* MoPt₃Cu₂ (P4/mmm): optPBE-vdW conventional cell volume 87.51 Å³, number of atoms in the cell 6
* YNiAsH (P3m1): r2SCAN meta-GGA conventional cell volume 55.72 Å³, number of formula units Z 1
* rocksalt lead(II) telluride (Fm3̄m): DFT-LDA conventional cell volume 257.8 Å³, number of atoms in the cell 8
* YOs₄Sb₁₂ (Im3̄): PET-OMAD-S (machine-learned potential) conventional cell volume (Z = 2) 803.7 Å³, volume per atom 23.64 Å³
* NaLiTe (F4̄3m): r2SCAN+rVV10 conventional cell volume 330.7 Å³, number of formula units Z 4, volume per atom 27.56 Å³
* InGaO₃ (Cm): r2SCAN meta-GGA conventional cell volume (20 atoms) 238.7 Å³, volume per atom 11.94 Å³
* rock-salt NbC (Fm-3m): DFT (PBE) conventional cell volume (Z = 4) 90.09 Å³, volume per atom 11.26 Å³
* Ba₂SnPoO₆ (R3̄): r2SCANh conventional cell volume (hexagonal axes) 462.0 Å³, number of atoms in the cell 30, volume per atom 15.40 Å³